HgICl [I212121]
functional: r2SCAN+rVV10
total spin moment: 0.00 μB per formula unit

KBa3S3Cl [R3m]
functional: vdW-DF-cx
net magnetic moment: 0.00 μB/formula unit

mercury(II) bromide [Pbca]
functional: r2SCAN+D4
total spin moment: 0.00 μB/formula unit

Y3TiO6 [R3]
functional: HSE06
remark: another spin order may be lower
magnetic moment: 1.0 μB/formula unit

C16H20Cl2CuN4O10 [P-1]
functional: r2SCAN+rVV10
magnetic moment: 1.00 μB/formula unit

BiSbSe₃ [Pnma]
functional: HSE06+D3
total magnetic moment: 0.00 μB/formula unit

Fe₈K₂CsTe₈ [Cm]
functional: r2SCAN
total magnetic moment: 0.00 μB/formula unit

NiFe [Pm-3m]
functional: LDA
total spin moment per formula unit: 3.38 μB

Pd₉Zr₂Tm [P4/mmm]
functional: r2SCAN
remark: 4f moments left out
net moment per formula unit: 0.00 μB

TaNb6Ga [Pm-3]
functional: r2SCAN
magnetic moment per formula unit: 0.00 μB

CuNdKO₃ [C2/m]
functional: r2SCAN
remark: 4f moments left out
magnetic moment per formula unit: 0.00 μB

Mn₃HgS₂Te₂ [R3m]
functional: r2SCAN
remark: not the ground state
total magnetic moment: 15.00 μB/formula unit

SiSF₂ [Amm2]
functional: r2SCAN
net magnetic moment: 0.00 μB per formula unit

PdNiMnO₆ [P312]
functional: MGGAC
remark: another spin order may be lower
net magnetic moment: 3.00 μB per formula unit

Bi₅Gd₉O₅ [P4/n]
functional: r2SCAN
total spin moment: 0.00 μB per formula unit

Ag4CuIr3(SO4)8 [P-1]
functional: r2SCAN
remark: the magnetic order is undecided
magnetic moment: 2.00 μB/formula unit